Q: What does PET-MAD-S 1.6 (machine-learned potential) give for CuGaSTe (Cc)?
A: The cell volume is 362.5 Å³ and the number of atoms in the cell is 16.

Q: What does DFT-r2SCAN give for Li3O (P63/mcm)?
A: The cell volume (8 atoms) is 141.4 Å³.

Task: estimate the DFT-r2SCAN result for NSbSc2 (P63/mmc).
Answer: cell volume 134.8 Å³, number of atoms in the cell 8 and volume per atom 16.85 Å³

Task: estimate the r2SCAN+rVV10 result for F2OPt (P21/c).
Answer: cell volume 182.7 Å³ and number of formula units Z 4

Q: What does DFT-r2SCAN give for Li2WO3(TeO3) (P21/c)?
A: The cell volume (Z = 4) is 488.8 Å³ and the volume per atom is 12.22 Å³.

Task: estimate the DFT-PBEsol result for MoN2Zr (P-6m2).
Answer: cell volume (Z = 1) 42.73 Å³

Q: What does DFT-r2SCAN give for ordered Hf0.75Zr0.25C (Pm-3m)?
A: The cell volume is 101.1 Å³ and the number of atoms in the cell is 8.

Q: What does DFT-r2SCAN give for NbMnNiBe3 (R3m)?
A: The cell volume (hexagonal axes, 18 atoms) is 193.0 Å³.

Task: estimate the DFT-r2SCAN result for Ru2FeSi (Fm-3m).
Answer: cell volume (Z = 4) 202.6 Å³ and volume per atom 12.66 Å³

Q: What does rev-vdW-DF2 give for GeHfSiZr3 (C2)?
A: The cell volume is 233.9 Å³ and the number of formula units Z is 2.

Q: What does DFT-r2SCAN give for MgS4Zn3 (Amm2)?
A: The cell volume is 341.0 Å³, the number of formula units Z is 2 and the volume per atom is 21.32 Å³.

Q: What does r2SCAN+rVV10 give for AgAuBr6Rb2 (I4/mmm)?
A: The cell volume is 637.8 Å³, the number of formula units Z is 2 and the volume per atom is 31.89 Å³.

Q: What does DFT-r2SCAN give for K4Sc2Si2O9 (C2)?
A: The cell volume is 600.4 Å³ and the number of formula units Z is 2.

Task: estimate the DFT-r2SCAN result for RhV (Cmmm).
Answer: cell volume 107.0 Å³ and number of atoms in the cell 8

Task: estimate the PBE+U result for CdCuF6Mn (P-31c).
Answer: cell volume 247.5 Å³ and number of atoms in the cell 18

Task: estimate the OFR2 result for LaPdPtY (F-43m).
Answer: cell volume (Z = 4) 357.6 Å³ and volume per atom 22.35 Å³

Task: estimate the r2SCAN+rVV10 result for S3TaTeW (P3m1).
Answer: cell volume (Z = 1) 122.5 Å³

Q: What does r2SCAN+rVV10 give for CdPSb (C2)?
A: The cell volume (12 atoms) is 315.8 Å³ and the volume per atom is 26.32 Å³.

Task: estimate the DFT-PBEsol result for Y6BSe3S2 (C2/m).
Answer: cell volume 517.2 Å³ and number of formula units Z 2

Q: What does r2SCAN+rVV10 give for F8PbSn (C2/m)?
A: The cell volume is 254.8 Å³, the number of atoms in the cell is 20 and the volume per atom is 12.74 Å³.

Q: What does DFT-PBEsol give for LaAuSO2 (P21)?
A: The cell volume (Z = 2) is 198.8 Å³ and the volume per atom is 19.88 Å³.

Task: estimate the DFT-PBE result for AgCs2CuO2 (C2/m).
Answer: cell volume (Z = 2) 346.0 Å³ and volume per atom 28.84 Å³

Q: What does DFT-r2SCAN give for KNaPdS2 (Cmc21)?
A: The cell volume is 446.6 Å³ and the number of atoms in the cell is 20.

Task: estimate the r2SCAN+rVV10 result for Br3ClK2Zn (P21/m).
Answer: cell volume (Z = 2) 431.1 Å³ and volume per atom 30.79 Å³

Q: What does DFT-r2SCAN give for RhPb2 (Fddd)?
A: The cell volume (Z = 16) is 1080 Å³.

Task: estimate the PET-OMat-S (machine-learned potential) result for ruthenium dioxide (Pa-3).
Answer: cell volume (Z = 4) 116.1 Å³

Task: estimate the PBEsol+D3(BJ) result for ordered CdSe0.5S0.5 (P-4m2).
Answer: cell volume (4 atoms) 102.0 Å³

Task: estimate the r2SCAN+rVV10 result for CsHg2Cl5 (P21/m).
Answer: cell volume (Z = 2) 463.8 Å³

Task: estimate the PET-OMat-S (machine-learned potential) result for Pd5Pt (Pmmm).
Answer: cell volume 91.98 Å³ and number of atoms in the cell 6

Q: What does DFT-r2SCAN give for CNTiW (P2/m)?
A: The cell volume (8 atoms) is 79.82 Å³.

Task: estimate the DFT-HSE06 result for BaGe2NiRu (I-4m2).
Answer: cell volume (Z = 2) 205.6 Å³ and volume per atom 20.56 Å³

Task: estimate the DFT-r2SCAN result for nickel(II) sulfide (P63/mmc).
Answer: cell volume (8 atoms) 112.2 Å³ and volume per atom 14.03 Å³